Computed values

Compound & Symmetry & Case & Theory & Remark & Result \\
\hline
AuLaSnTe$_{3}$ & P2$_{1}$/m & - & r²SCAN+rVV10 shifted to the HSE06 gap & - & 589 nm refractive index along an indicatrix axis inclined at 35° to a 4.59; refractive index at 589 nm for light polarized along b 4.65; index of refraction at 589 nm for light polarized 24° from the c-axis 4.98 \\
O$_{14}$Rb$_{2}$Se$_{2}$U$_{3}$ & P$\bar{1}$ & - & DFT-r2SCAN & - & 4p-projected electron count per Se site in the occupied bands 2.1; DOS-weighted average of E − E$_{VBM}$ over occupied Se 4p states -4.97 eV; 2p-projected electron count per O site in the occupied bands 4.6; DOS-weighted average of E − E$_{VBM}$ over occupied O 2p states -2.48 eV \\
(1 0 0) CoGaPr surface & Pnma & top layer Pr, then Co & DFT-r2SCAN & - & surface energy per unit area 1.35 J/m2 \\
Fe$_{3}$Si$_{2}$Y & P6$_{3}$/mmc & - & DFT-r2SCAN & - & plasma frequency 4.00 eV; rms electron group velocity at E$_{F}$ 4.54 ×10⁵ m/s; ρ·λ 15.4 ×10⁻¹⁶ Ω m²; minimum unscreened plasma frequency 2.66 eV; maximum plasma frequency 4.52 eV; resistivity × MFP along the best axis 12.3 ×10⁻¹⁶ Ω m² \\
β-AlGaO$_{3}$ & - & temperature: 300, grain: 20 & DFT-r2SCAN & - & largest principal value of the r2SCAN BTE lattice thermal conductivity tensor at 300 K 36.85 W/m·K; lattice contribution to the thermal conductivity at 300 K (directional average, single isotope per element, r2SCAN + BTE) 27.04 W/m·K; 4ph scattering rate Γ$_{4ph}$ normalised by the total rate for heat-carrying modes at 300 K (BTE with r2SCAN force constants) 3.0 %; phonon MFP at 50% of cumulative κ$_{L}$ at 300 K from the Boltzmann transport equation with r2SCAN 73.6 nm; BTE-calculated LTC along the a axis at 300 K using r2SCAN 19.71 W/m·K; lattice thermal cond. κ$_{latt}$ ∥ b (T = 300 K, r2SCAN, Boltzmann eq.) 36.85 W/m·K \\
GdMg$_{2}$Rh & Cmcm & - & DFT-r2SCAN & - & incompressibility 65 GPa \\
BaLiS$_{3}$Sb & Pbam & - & r²SCAN+rVV10 & - & electric field gradient V$_{zz}$ at Li 0.08 ×10²¹ V/m²; η$_{Q}$(Li) 0.94; Li quadrupolar coupling constant C$_{Q}$ (absolute value) 0.077 MHz; highest pure quadrupole resonance frequency of lithium 0.044 MHz \\
B$_{2}$Cr$_{2}$Rh & Immm & - & DFT-r2SCAN & metallic, and in good metals electrons carry most of the heat & Pugh's ratio B/G 1.74; speed of longitudinal sound waves 6.74 km s⁻¹; transverse sound velocity 3.85 km s⁻¹; average speed of sound 4.27 km s⁻¹; T$_{Debye}$ 583 K; minimum lattice thermal conductivity 1.7 W/m·K \\
Lu$_{2}$O$_{11}$Te$_{4}$ & C2/c & - & DFT-r2SCAN & - & energy above hull (E$_{hull}$) 0.0 meV per atom; energy of cohesion 4.85 eV atom⁻¹; mass density 7.16 g/cm3; formation energy E$_{f}$ calculated with spin–orbit coupling (SOC) -1.950 eV atom⁻¹ \\
Ra2MgAs2 & Ibam & - & r²SCAN+rVV10 & - & electric field gradient V$_{zz}$ at Ra -13.4 ×10²¹ V/m²; η$_{Q}$(Ra) 0.04; electric field gradient V$_{zz}$ at Mg -0.37 ×10²¹ V/m²; η$_{Q}$(Mg) 0.61; Mg quadrupolar coupling constant C$_{Q}$ (absolute value) 1.79 MHz; highest pure quadrupole resonance frequency of magnesium 0.505 MHz \\
Ir$_{3}$V$_{2}$Zn & P4/mmm & neutral Zn$_{V}$, supercell of 24 atoms & DFT-PBEsol & - & electronic density of states near the Fermi level (within about 0.4 eV) 0.738 states/eV per atom \\
O$_{6}$Sc$_{3}$Y & P2$_{1}$/m & - & DFT-r2SCAN & - & elastic constant C$_{46}$ -9.9 GPa \\